{"formula": "face-centered cubic Au(111) on anosovite-type Ta₃N₅(001)", "xc": "r²SCAN+rVV10", "remark": "this method failed a lab check: work of separation", "ideal work of separation [J/m2]": 1.37}
{"formula": "tetragonal CrO₂(100) on tetragonal WSi₂(001), lattice match 3", "xc": "r²SCAN+rVV10", "ideal work of separation [J/m2]": 3.36, "shortest nearest-neighbour distance across the interface [angstrom]": 1.61, "contact potential difference [eV]": 1.87}
{"formula": "tetragonal Ba₂ZrO₄(110) on HfO₂(010) [Pbca]", "xc": "r²SCAN+rVV10", "ideal work of separation [J/m2]": 2.09, "shortest nearest-neighbour distance across the interface [angstrom]": 2.00, "interfacial dipole [eV]": -1.59}
{"formula": "cubic MgPd(110) on cubic PtP₂(110)", "xc": "r²SCAN+rVV10", "remark": "this method failed a lab check: work of separation", "ideal work of separation [J/m2]": 2.59}
{"formula": "tetragonal Cu₂ZnGeS₄(110) on orthorhombic Ca₂Ge(011)", "xc": "r²SCAN+rVV10", "ideal work of separation [J/m2]": 1.68, "shortest nearest-neighbour distance across the interface [angstrom]": 2.38, "interfacial dipole [eV]": 2.61}
{"formula": "cubic GaSb(110) on orthorhombic SnS(100)", "xc": "r²SCAN+rVV10", "ideal work of separation [J/m2]": 0.32, "shortest nearest-neighbour distance across the interface [angstrom]": 3.23, "interfacial dipole [eV]": 0.29}
{"formula": "orthorhombic Nb₂C(100) on tetragonal Hf₃Si₂(111)", "xc": "r²SCAN+rVV10", "ideal work of separation [J/m2]": 3.93, "shortest nearest-neighbour distance across the interface [angstrom]": 2.23, "contact potential difference [eV]": -0.402}
{"formula": "I4/mmm Li2CN2(101) on P212121 BaGeO3(001)", "xc": "r²SCAN+rVV10", "ideal work of separation [J/m2]": 0.71, "shortest nearest-neighbour distance across the interface [angstrom]": 1.90, "interfacial dipole [eV]": 1.02}
{"formula": "P-6m2 WC(11-20) on P63/mmc Hf3Al3C5(0001)", "xc": "r²SCAN+rVV10", "ideal work of separation [J/m2]": 3.77, "shortest nearest-neighbour distance across the interface [angstrom]": 2.06, "contact potential difference [eV]": 1.47}
{"formula": "K(110) on WB(112)", "xc": "r²SCAN+rVV10", "ideal work of separation [J/m2]": 1.20, "effective work of adhesion min(W_sep, 2γ_metal) [J/m2]": 0.26, "wetting angle [°]": 0, "equilibrium interfacial distance d_0 [angstrom]": 2.55}
{"formula": "Au(001) on tetragonal zirconia-structured HfO₂(101)", "xc": "r²SCAN+rVV10", "remark": "this method failed a lab check: a work of adhesion's change between two substrates", "ideal work of separation [J/m2]": 0.81, "effective work of adhesion min(W_sep, 2γ_metal) [J/m2]": 0.81, "wetting angle [°]": 115}
{"formula": "cubic ZnAl₂O₄(110) on cubic Si(110)", "xc": "r²SCAN+rVV10", "ideal work of separation [J/m2]": 1.69, "shortest nearest-neighbour distance across the interface [angstrom]": 1.73, "interfacial dipole [eV]": -0.883}
{"formula": "hexagonal Cr₂AlC(101̄0) on monoclinic Ta₂Te₃(201̄)", "xc": "r²SCAN+rVV10", "ideal work of separation [J/m2]": 0.55, "shortest nearest-neighbour distance across the interface [angstrom]": 2.57, "contact potential difference [eV]": -0.39}
{"formula": "P4/mbm Hf3Ge2(111) on F-43m InSb(110)", "xc": "r²SCAN+rVV10", "remark": "this method failed a lab check: work of separation", "ideal work of separation [J/m2]": 1.94}
{"formula": "Fm-3m Pb(111) on P42/mnm TiO2(100)", "xc": "r²SCAN+rVV10", "remark": "this method failed a lab check: work of separation", "ideal work of separation [J/m2]": 0.534}
{"formula": "cubic LaTe(100) on fcc Cu(100), lattice match 3", "xc": "r²SCAN+rVV10", "ideal work of separation [J/m2]": 1.60, "shortest nearest-neighbour distance across the interface [angstrom]": 2.72, "contact potential difference [eV]": -1.71}
{"formula": "tetragonal Sn(100) on B2 TbZn(111), lattice match 3", "xc": "r²SCAN+rVV10", "ideal work of separation [J/m2]": 2.10, "shortest nearest-neighbour distance across the interface [angstrom]": 2.71, "contact potential difference [eV]": 0.475}
{"formula": "rhombohedral LaAlO₃(101̄4) on cubic Si(110)", "xc": "r²SCAN+rVV10", "ideal work of separation [J/m2]": 2.11, "shortest nearest-neighbour distance across the interface [angstrom]": 1.75, "interfacial dipole [eV]": -2.57}
{"formula": "orthorhombic SrSnO₃(001) on tetragonal CuInSe₂(110)", "xc": "r²SCAN+rVV10", "ideal work of separation [J/m2]": 1.20, "shortest nearest-neighbour distance across the interface [angstrom]": 1.96, "interfacial dipole [eV]": -0.533}
{"formula": "P-3m1 Sc2C(01-11) on F-43m ScPdSb(110)", "xc": "r²SCAN+rVV10", "remark": "this method failed a lab check: work of separation", "ideal work of separation [J/m2]": 1.93}
{"formula": "cubic CdS(110) on cubic Cu₃NbSe₄(110)", "xc": "r²SCAN+rVV10", "ideal work of separation [J/m2]": 0.740, "shortest nearest-neighbour distance across the interface [angstrom]": 2.19, "interfacial dipole [eV]": 0.151}
{"formula": "R3m Ga3PO7(11-20) on Pmn21 AgCu2PS4(010)", "xc": "r²SCAN+rVV10", "ideal work of separation [J/m2]": 0.59, "shortest nearest-neighbour distance across the interface [angstrom]": 1.99, "interfacial dipole [eV]": 0.04}
{"formula": "tetragonal SnO₂(110) on cubic Si(111), lattice match 4", "xc": "r²SCAN+rVV10", "ideal work of separation [J/m2]": 3.01, "shortest nearest-neighbour distance across the interface [angstrom]": 1.69, "interfacial dipole [eV]": 0.931}
{"formula": "Ni(111) on CaSnO₃(001)", "xc": "r²SCAN+rVV10", "remark": "this method failed a lab check: a work of adhesion's change between two substrates", "ideal work of separation [J/m2]": 2.16, "effective work of adhesion min(W_sep, 2γ_metal) [J/m2]": 2.16, "wetting angle [°]": 97.3}